DFT results

Formula & Symmetry & Method & Remark & Result \\
\hline
γ-germanium selenide & - & BEEF-vdW & doubtful: it relaxed to a cell whose proportions differ from the given one's by over 8% & cell volume V (Z = 4) 218.7 Å³ \\
orthorhombic ruthenium & #63 & vdW-DF-C09 & - & cell volume V (4 atoms) 53.73 Å³ \\
orthorhombic TiWO4 & #65 & PET-OMAD-S (machine-learned potential) & - & cell volume V (Z = 2) 128.8 Å³ \\
Sc5BiSe4 & Immm & SevenNet-0 (machine-learned potential) & - & cell volume V 442.5 Å³; number of formula units Z 2 \\
TiSi2-type titanium digermanide & - & DFT-PBEsol & - & cell volume V 372.0 Å³; number of formula units Z 8 \\
trigonal HfInNaF6 & #149 & DFT-PBEsol & - & cell volume V (9 atoms) 163.1 Å³ \\
triclinic Ge6Si6TeS23 & #1 & r2SCANh & - & cell volume V (Z = 1) 853.9 Å³ \\
monoclinic GaInSc2N4 & #8 & DFT-PBEsol & - & cell volume V 177.6 Å³; number of formula units Z 2 \\
orthorhombic Zn3CuSr & #63 & DFT (r2SCAN) & - & cell volume V 388.2 Å³; number of atoms in the cell 20; volume per atom 19.41 Å³ \\
tetragonal Ni8Nb & #139 & DFT-PBEsol & - & cell volume V 198.5 Å³; number of atoms in the cell 18; volume per atom 11.03 Å³ \\
rhombohedral Bi2Ge3Te6 & #160 & r2SCAN+rVV10 & - & cell volume V (hexagonal axes) 1007 Å³; number of atoms in the cell 33; volume per atom 30.53 Å³ \\
orthorhombic Pt4Cu & #69 & hybrid DFT (HSE06) & - & cell volume V 290.5 Å³; number of atoms in the cell 20 \\
orthorhombic Zr3Sc & #25 & r2SCAN+D3(BJ) & - & cell volume V (4 atoms) 92.71 Å³; volume per atom 23.18 Å³ \\
rhombohedral BTl3Al3Sb7 & #160 & SevenNet-l3i5 (machine-learned potential) & - & cell volume V (hexagonal axes) 1320 Å³; number of atoms in the cell 42 \\
tetragonal VZr2C3 & #123 & DFT-PBEsol & - & cell volume V (12 atoms) 137.9 Å³ \\
orthorhombic Al3Mn4B2 & #65 & DFT (r2SCAN) & - & cell volume V (18 atoms) 209.2 Å³ \\
orthorhombic TcNbS4 & #51 & HSE06+D3 & - & cell volume V (12 atoms) 204.4 Å³ \\
half-Heusler NiYSb & - & DFT (r2SCAN) & - & cell volume V (12 atoms) 254.0 Å³ \\
TaNbN2 & P-3m1 & MACE-MPA-0 (machine-learned potential) & - & cell volume V 43.62 Å³; number of formula units Z 1; volume per atom 10.90 Å³ \\
rhombohedral In8As7Sb & #146 & MS-B86bl & - & cell volume V (hexagonal axes) 1299 Å³; number of formula units Z 3; volume per atom 27.07 Å³ \\
tetragonal Ga2Mn2Th & #139 & DFT (r2SCAN) & - & cell volume V 192.0 Å³; number of formula units Z 2 \\
YLuO3 & P63/mmc & MACE-MPA-0 (machine-learned potential) & - & cell volume V (Z = 2) 148.1 Å³ \\
tetragonal InGe & #119 & DFT (r2SCAN) & - & cell volume V 90.57 Å³; number of formula units Z 2 \\
Mn3Al2 & R3 & DFT (r2SCAN) & - & cell volume V (hexagonal axes, Z = 12) 873.0 Å³; volume per atom 14.55 Å³ \\
tetragonal SnHg2Er & #123 & r2SCAN+rVV10 & - & cell volume V 92.24 Å³; number of formula units Z 1 \\
orthorhombic manganese sulfide & #36 & DFT-PBEsol & - & cell volume V 154.5 Å³; number of formula units Z 4 \\
hexagonal AlInB2N4 & #187 & rev-vdW-DF2 & - & cell volume V 101.9 Å³; number of formula units Z 1; volume per atom 12.74 Å³ \\
monoclinic SiTeS & #12 & r2SCANh & - & cell volume V (Z = 4) 397.1 Å³; volume per atom 33.09 Å³ \\
orthorhombic Ga2Tl2SeTe3 & #65 & PET-OMAD-S (machine-learned potential) & - & cell volume V 912.4 Å³; number of atoms in the cell 32 \\
orthorhombic BiCdS2Cl & #62 & DFT (LDA) & - & cell volume V 456.1 Å³; number of formula units Z 4; volume per atom 22.80 Å³ \\
trigonal Zn5Hg3S7Se & #156 & hybrid DFT (HSE06) & - & cell volume V 360.6 Å³; number of formula units Z 1 \\
SnSi2 & I4/mmm & DFT (r2SCAN) & - & cell volume V (6 atoms) 119.2 Å³ \\